Computed values

Mn$_{3}$Fe (space group Immm) by DFT-r2SCAN -> magnetization M 0.0 μ_B/atom
HgInAlTe$_{4}$ (space group I$\bar{4}$) by DFT-PBEsol -> minimum optical phonon frequency ω$_{min}$ at the Γ point (imaginary modes negative) 40.59 cm^-1
C$_{20}$H$_{20}$AgF$_{6}$N$_{4}$P (space group I$\bar{4}$) by r2SCAN+rVV10 -> closest C–H contact distance 1.08 Å, closest C–N contact distance 1.34 Å, closest P–F contact distance 1.61 Å, closest Ag–N contact distance 2.31 Å
luzonite-type In$_{0.25}$Ga$_{0.75}$P (space group P$\bar{4}$3m), C-on-P substitution by r2SCAN with HSE06 band edges -> (0/−) charge transition level above the VBM 0.06 eV, (0/−) charge transition level below the CBM 1.99 eV